Simulation summary

K1 Tl1 (Cmce, no. 64), point defect v_K⁰ (next to 6 K and 4 Tl), 24 atoms per supercell by r²SCAN -> theoretical gap between filled and empty levels 0.000 eV
SrZr4(PO4)6 (R-3), Li on Sr's site by DD-RSH-CAM (remark: further charges may be stable) -> transition level above valence band (0/-1) 2.31 eV, transition level below conduction band (0/-1) 6.73 eV